Computed values

Sc6PtSn2 [P-62m] / r2SCAN meta-GGA / elastic stiffness C11 122 GPa / elastic stiffness C12 54.2 GPa / elastic stiffness C13 75.0 GPa / elastic stiffness C33 76.9 GPa / elastic stiffness C44 54.3 GPa
L12 TiCo3, (110) face, top layer TiCo, then 2 Co and, on the other side, top layer 2 Co, then TiCo / r2SCAN meta-GGA / surface energy γ̄ (mean of top and bottom surfaces) 2.69 J/m2 / azimuthally averaged mean surface stress (tensile > 0) 0.9 N/m
hcp Al [P63/mmc], dilute Cr solute / r2SCAN meta-GGA (remark: it replaces Al) / impurity solution energy relative to its pure element -0.32 eV / ΔV on adding the solute -4.8 Å³ per solute atom / impurity magnetic moment 3.1 μB
EuZnAsF [P4/nmm, no. 129], at 300 kelvin / r2SCAN meta-GGA / cubic force at classical thermal amplitudes (% of harmonic) 22 / percentage contribution of four-phonon processes to the scattering of heat-carrying phonons 9 / coherence contribution to lattice thermal conductivity in percent 3
TiMoB [Cmcm] / r2SCAN meta-GGA / ε1 at 633 nm 2.3 / imaginary relative permittivity (2nk) at 633 nm 28
AgTiTe2 [Cm, no. 8] / DFT (PBEsol) / D(E) averaged from about 0.4 eV below to about 0.4 eV above EF 0.605 states/eV per atom
TaO [Pm-3m, no. 221] / r2SCAN meta-GGA / F_vib(50 K) 57 meV atom⁻¹ / F_vib(100 K) 55 meV atom⁻¹ / F_vib(200 K) 43 meV atom⁻¹ / F_vib(298 K) 23 meV atom⁻¹ / F_vib(600 K) -76 meV atom⁻¹ / F_vib(1000 K) -264 meV atom⁻¹
Y2C [Cmcm, no. 63] / SOGGA / D(E) averaged from about 0.2 eV below to about 0.2 eV above EF 0.913 states/eV per atom / ΔE relative to R-3m 92.05 meV atom⁻¹
Li4Sn3S8 [R-3m, no. 166] / r2SCAN shifted to the HSE06 gap / refractive index extrapolated to infinite wavelength 2.39 / high-frequency dielectric constant ε∞ 5.71 / n at 589 nm 2.54 / birefringence in the long-wavelength limit 0.113 / birefringence at a wavelength of 589 nm 0.155 / direct absorption edge (α = 1 μm⁻¹) 2.61 eV
Cs3Sc(AsO4)2 [P-3m1, no. 164] / r2SCAN meta-GGA / n(As 4p) per atom summed over filled states 1.2 / VBM-referenced center of mass of the occupied As 4p partial DOS -4.28 eV / n(O 2p) per atom summed over filled states 5.1 / VBM-referenced center of mass of the occupied O 2p partial DOS -1.81 eV
cubic CoSi(110) on a tetragonal HfO2(100) substrate / r2SCAN+rVV10 / d_min (film–substrate) 1.64 Å / interfacial dipole 2.27 eV
EuFeTeO6 [P-31c, no. 163] / r2SCAN+U / cell volume per atom 13 Å³ per atom
Y4ScTe5 [I4/mmm, no. 139] / r2SCAN+rVV10 / ε1 at 633 nm -0.09 / imaginary relative permittivity (2nk) at 633 nm 3.6
ZrSeI [Pmmn, no. 59] / r2SCAN+rVV10 / density of states at the Fermi level 0.38 per eV per atom
AuCu5 [Pmmn, no. 59], +0.75% strain applied along the [001] axis / EAM (force field) / strain energy 0.304 meV atom⁻¹ / σ (uniaxial, tension positive) 1.027 GPa
Zr2TiPd2Ni2As4 [Pm, no. 6] / SG4 / cell volume per atom 16 Å³ per atom
FePt2O6 [P-31m, no. 162] / r2SCAN meta-GGA / density of states at the Fermi level 0.43 per eV per atom
Ca2Mn3O8 [R-3m, no. 166], temperature: 300 / Boltzmann equation in r2SCAN / r2SCAN Boltzmann-equation mean phonon linewidth relative to frequency at room temperature 0.70 % / relative coherence contribution to the lattice thermal conductivity at room temperature (BTE, r2SCAN) 1.85 %
K2NdP2S7 [P2_1/c, no. 14] / r2SCAN+rVV10 / bulk modulus B0 25 GPa
Na2Cu2TiSe4 [C2/m, no. 12] / r2SCAN meta-GGA / product of resistivity and electron mean free path along the least favourable axis 701 ×10⁻¹⁶ Ω m² / degree of transport spin polarisation -4 %
VWF6 [R-3, no. 148] / r2SCAN+U / μ0M 0.54 T
Cm2RuH6 [Fm-3m, no. 225] / HSE06 hybrid DFT / computed energy gap for one spin direction 3.64 eV
EuCu4P3 [P4/mmm, no. 123] / r2SCAN meta-GGA / unscreened Drude plasma frequency ħω_p 3.74 eV / lowest unscreened intraband plasma energy over electric-field directions 3.64 eV / ħω of the lowest plasmon 17.19 eV / solar absorptance of an opaque sample 55 % / visible transmittance T_vis at a film thickness of 10 nm 41 % / hyperbolic spectral bandwidth Δ(ħω) 0.00 eV
C30H28O4S4 [P-1] / r2SCAN+rVV10 / energy above the hull (EAH) 189 meV atom⁻¹ / E_coh 4.96 eV/atom / crystal density 1.49 g/cm^3
MnHf(SO4)3 [R3c] / r2SCAN+U and HSE06 / highest polar LO phonon frequency 1316 cm^-1
NiIr3 [Imm2, no. 44] / r2SCAN meta-GGA / average QTAIM atomic volume of Ni 9.7 Å3 / average QTAIM atomic volume of Ir 14.8 Å3
La2ScIr4As3 [P-4m2] / r2SCAN meta-GGA / electric field gradient Vzz at La 4.51 ×10²¹ V/m² / ηQ(La) 0.07 / magnitude of the La quadrupole coupling constant 22.5 MHz / highest-frequency La NQR line 4.82 MHz / electric field gradient Vzz at Sc 0.59 ×10²¹ V/m² / ηQ(Sc) 0.00
In4SeS4 [I4/m] / r2SCAN with the coupling to phonons / linear specific heat coefficient at the r2SCAN level 6.53 mJ/(mol K²)
NiRuZnAl [F-43m, no. 216] / r2SCAN meta-GGA / absorptive part of the interband relative permittivity at 3 eV 11 / absorptive part of the interband relative permittivity at 5 eV 4.3
ulexite (NaCaB5O6(OH)6·5H2O) / B3LYP / E_f -1.7 eV/atom
takedaite (Ca3(BO3)2), Li replacing Ca (Li(Ca)), at the chemical potential limit most favorable to the defect / r2SCAN with HSE06 band edges (remark: further charges may be stable) / formation energy ΔEf with the Fermi level at the center of the bandgap -0.34 eV
Cs2Pb2(CO3)3 [I2_13, no. 199] / r2SCAN meta-GGA / n(C 2p) per atom summed over filled states 1.4 / VBM-referenced center of mass of the occupied C 2p partial DOS -6.28 eV / n(O 2p) per atom summed over filled states 4.8 / VBM-referenced center of mass of the occupied O 2p partial DOS -3.44 eV